DFT results

Compound & Case & Theory & Remark & Result \\
\hline
amorphous La₂O₃ & Rh replacing La (RhLa) & HSE & this method missed its lab check; a learned potential made the glass & standard deviation over sites of the vertical level above valence band (charge +1 to 0) 0.35 eV; standard deviation over sites of the vertical level above valence band (charge 0 to +1) 0.26 eV; standard deviation over sites of the vertical level above valence band (charge 0 to -1) 0.41 eV; standard deviation over sites of the vertical level above valence band (charge -1 to 0) 0.20 eV; standard deviation over sites of the vertical level above valence band (charge -1 to -2) 0.29 eV; standard deviation over sites of the vertical level above valence band (charge -2 to -1) 0.24 eV \\
amorphous LaAlO₃ & Nb replacing Al (NbAl) & HSE & this method missed its lab check; a learned potential made the glass & standard deviation over sites of the vertical level above valence band (charge +2 to +1) 0.30 eV; standard deviation over sites of the vertical level above valence band (charge +1 to +2) 0.42 eV; standard deviation over sites of the vertical level above valence band (charge 0 to +1) 0.32 eV; standard deviation over sites of the vertical level above valence band (charge -1 to 0) 0.49 eV \\
amorphous Si2N2O & C on Si's site & HSE & this method missed its lab check in oxides; a learned potential made the glass; only 2 of 6 sites gave a value & standard deviation over sites of the vertical level above valence band (charge -2 to -1) 0.24 eV \\
amorphous HfSiO4 & Mn on Si's site & HSE & this method missed its lab check; a learned potential made the glass; often inside a band & standard deviation over sites of the vertical level above valence band (charge 0 to +1) 0.25 eV \\
amorphous InGaZnO₄ & Sb replacing In (SbIn) & HSE & this method missed its lab check; a learned potential made the glass & standard deviation over sites of the vertical level above valence band (charge +1 to +2) 0.24 eV; standard deviation over sites of the vertical level above valence band (charge 0 to +1) 0.34 eV \\
amorphous Ga2O3 & Fe on Ga's site & HSE & this method missed its lab check; a learned potential made the glass & standard deviation over sites of the vertical level above valence band (charge +1 to 0) 0.50 eV; standard deviation over sites of the vertical level above valence band (charge -1 to 0) 0.15 eV \\
amorphous Na2Si2O5 & Ce on Si's site & HSE & this method missed its lab check; a learned potential made the glass; HSE06 spreads holes too much in silica & standard deviation over sites of the vertical level above valence band (charge 0 to -1) 0.59 eV; standard deviation over sites of the vertical level above valence band (charge -1 to 0) 0.57 eV \\
amorphous Ta₂O₅ & interstitial Au (Auᵢ) & HSE & this method missed its lab check; a learned potential made the glass & standard deviation over sites of the vertical level above valence band (charge +3 to +2) 0.28 eV; standard deviation over sites of the vertical level above valence band (charge +2 to +1) 0.33 eV; standard deviation over sites of the vertical level above valence band (charge +1 to +2) 0.27 eV; standard deviation over sites of the vertical level above valence band (charge 0 to +1) 0.41 eV; standard deviation over sites of the vertical level above valence band (charge 0 to -1) 0.33 eV; standard deviation over sites of the vertical level above valence band (charge -1 to 0) 0.50 eV \\
amorphous Al₂MgO₄ & Cl replacing O (ClO) & HSE & this method missed its lab check; a learned potential made the glass; only 2 of 6 sites gave a value & standard deviation over sites of the vertical level above valence band (charge 0 to +1) 1.52 eV \\